## In3CrCl6 (R-3c, #167)
r2SCAN+U+rVV10 results
Curie Weiss temperature: 5.5 K

## Pr2Cr3Co14 (R-3m, #166)
r2SCAN results
remark: 4f moments left out
hydrostatic bulk modulus: 83.9 GPa

## TaZn2Al (P4/mmm, #123)
r2SCAN results
permittivity at 633 nm (ε1): 11
permittivity at 633 nm (ε2): 17

## Cd5SSeTe3 (R3m), +1.6% uniaxial strain along [0001], other dimensions held
r2SCAN results
lowest optical phonon at the zone centre (negative if imaginary): 21.79 cm⁻¹

## Ni8Sn2Ge (Immm, #71)
r2SCAN results
width of hyperbolic range: 0.00 eV
mean interband ε2 from 800 to 2500 nm: 36

## La2In3Ge3 (Pmmm, #47)
r2SCAN results
interband ε2 (3 eV): 10
interband ε2 (5 eV): 6.5

## In4Se3S2 (C2/m, #12)
r2SCAN results
spread of the superconducting gap over the Fermi surface in r2SCAN, with any correction for spin-orbit coupling: 46 %
London penetration depth without defects in r2SCAN, with any correction for spin-orbit coupling: 65 nm
coherence length without defects in r2SCAN, with any correction for spin-orbit coupling: 676 nm
product of λ and the phonons' mean square energy in r2SCAN, with any correction for spin-orbit coupling: 121 meV²
logarithmic mean energy of the phonons that couple in r2SCAN, with any correction for spin-orbit coupling: 12.3 meV

## CoS (P-3m1, #164), substitutional iron on the cobalt site (Fe(Co)), 1 out of 18
AM05 results
density of states within about 0.4 eV of the Fermi level: 0.887 states/eV per atom

## CdBr2/WSeTe heterobilayer
r2SCAN+rVV10 results
binding energy: 12.6 meV/Å²
spacing: 3.74 Å
interface dipole: -0.0459 eV

## Pb2SnGeTe4 (Cm), (010) surface
r2SCAN+rVV10 results
surface energy: 0.45 J/m2

## NiPd9Pt2 (P4/mmm, #123)
r2SCAN results
mean Bader charge (Ni): 0.38 e
mean Bader charge (Pd): 0.01 e
mean Bader charge (Pt): -0.23 e

## rutile SnO2 (P4_2/mnm, #136), Zn(i) diffusion, +2 charge state
HSE06 results
remark: The lowest form's or the saddle's largest moves, in the smaller cell and then in HSE06, add up to over 0.8 Å, so HSE06's value is less sure
migration barrier (along [0 0 1]): 0.02 eV